## B2Co2Y (I4/mmm, #139), start: r²SCAN
G₀W₀@r2SCAN results
G0W0 quasiparticle weight at the Fermi level (r2SCAN starting point): 0.66
Fermi-level band narrowing in r2SCAN-based single-shot GW: 16 %
occupied band width W_occ (G0W0 starting from r²SCAN): 5.96 eV